YCuAu4Zn2 (R-3m) was studied in r²SCAN, where its elastic tensor component C11 equals 185 GPa, its elastic tensor component C12 equals 95.3 GPa, its elastic tensor component C13 equals 88.7 GPa, its elastic tensor component C33 equals 123 GPa, its elastic tensor component C44 equals 27.6 GPa and its elastic tensor component C14 equals -21.6 GPa.

Na2SO3 (P-3) was studied in r²SCAN, where its principal EFG component V_zz at the S site equals -20.1 ×10²¹ V/m², its sulfur electric field gradient (EFG) asymmetry parameter equals 0.00, its magnitude of C_Q(S) equals 33.6 MHz, its maximum sulfur nuclear quadrupole resonance (NQR) frequency equals 16.8 MHz, its principal EFG component V_zz at the O site equals 12.2 ×10²¹ V/m² and its oxygen electric field gradient (EFG) asymmetry parameter equals 0.03.

K2CdZrO4 (P2/m) was studied in r²SCAN, where its electron band mass equals 0.43 m_e.

fcc Ga was studied in r²SCAN, where its density equals 6.47 g/cm³, its cohesion energy equals 2.70 eV per atom and its DOS(E_F) equals 0.40 per eV per atom. Experiment gives Ga (Cmce) a cohesive energy of 2.82 eV per atom (heat of atomization). Experiment gives Ga (alpha (A11), Cmce) a density of 5.91 g/cm³.

Mn3Si2Se6 (P-31c) was studied in r²SCAN, where its m_n* parallel to the (001) plane equals 0.73 m_e and its c-axis electron effective mass equals 7.0 m_e.

Within r²SCAN, a neutral N vacancy in Sc5TiN6 (C2/m) (site 8j at 0.24 0.34 0.74, N-rich) is found to have a formation enthalpy of 4.14 eV.

UIr2Si2 (I4/mmm) was studied in r²SCAN, where its worst-axis ρ_0λ equals 63.4 ×10⁻¹⁶ Ω m².

Within r2SCAN + SOC, SrTc2O8 (R-3) is found to have a spin splitting ΔE_VB of 0.00 meV, a VB spin-splitting coefficient α of 0.00 eV Å, a SOC-induced conduction-band spin splitting of 0.00 meV and a CB spin-splitting coefficient α of 0.00 eV Å.